First-principles data

| formula | symmetry | method | result |
|---|---|---|---|
| GePtTe | Pmn21 | PET-MAD-S 1.6 (machine-learned potential) | cell volume 130.0 Å³; number of formula units Z 2; volume per atom 21.67 Å³ |
| Rh5W3 | Amm2 | rVV10 | cell volume (Z = 2) 240.2 Å³; volume per atom 15.01 Å³ |